First-principles data

Q: What does r²SCAN, against HSE06's band edges give for interstitial O in GaAl3O6 (P-1)?
A: The defect's acceptor level, above the valence-band top is 3.07 eV and the defect's deepest level, from the nearer band edge is 2.69 eV.